Simulation summary

Compound & Space group & Functional & Result \\
\hline
VK2Cl6 & Pnnm & r2SCAN+U+rVV10 & hole effective mass along the c axis 2.5 m₀; a-axis hole mass mh,a 4.1 m₀; b-axis hole effective mass 5.2 m₀ \\
UON & Pnma & r²SCAN & hole effective mass along the c axis 3.3 m₀; b-axis hole effective mass 4.0 m₀; a-axis hole mass mh,a 29 m₀ \\
NaC6O2Br4 & P21/c & r2SCAN+rVV10 & b-axis hole effective mass 1.9 m₀; effective hole mass along a direction 5° from the a axis 9.6 m₀ \\
CrHgKCl6 & P-31c & r2SCAN+U+rVV10 & m* of holes parallel to the (001) plane 16 m₀ \\
Pu2NpK2S6 & C2/m & r2SCAN+rVV10 & b-axis hole effective mass 31 m₀; a-axis hole mass mh,a 33 m₀ \\
VMnFr2S4 & C2/c & r2SCAN+rVV10 & b-axis hole effective mass 1.2 m₀ \\
K5O2Br & Cmcm & r2SCAN+rVV10 & a-axis hole mass mh,a 8.6 m₀; hole effective mass along the c axis 17 m₀; b-axis hole effective mass 31 m₀ \\
V6O7F5 & P1 & r2SCAN+U & effective hole mass along a direction tilted 15° from the normal to the b–c plane 2.0 m₀; mh* at 15° from [01−1] 9.1 m₀; mh* at 12° from [011] 20 m₀ \\
tricalcium diarsenide & R-3c & r2SCAN+rVV10 & m* of holes parallel to the (001) plane 6.6 m₀; hole effective mass along the c axis 0.44 m₀ \\
Al2NiTeO6 & C2/c & r2SCAN+U & mh* at 23° from [101] 2.1 m₀; b-axis hole effective mass 7.2 m₀; mh* at 11° from [10−1] 8.7 m₀ \\
elemental bromine & Cmce & r2SCAN+rVV10 & b-axis hole effective mass 1.2 m₀; hole effective mass along the c axis 1.2 m₀; a-axis hole mass mh,a 3.7 m₀ \\
CsHgRuBr6 & C2 & r2SCAN+rVV10 & effective hole mass along a direction 4° from the a axis 2.7 m₀; b-axis hole effective mass 9.9 m₀; hole effective mass at 4 degrees from the direction perpendicular to the ab plane 11 m₀ \\